Rh-Cu-Ga compound Rh2CuGa [Fm-3m, cubic], (111) facet, top layer a half layer of Ga, then Rh
functional: DFT (r2SCAN)
half the trace of the surface stress tensor (tensile positive): 1.4 N/m

stannite HgCu2SiTe4, (001) facet, top layer a half layer of Cu, then 2 Te
functional: r2SCAN+rVV10
half the trace of the surface stress tensor (tensile positive): 0.1 N/m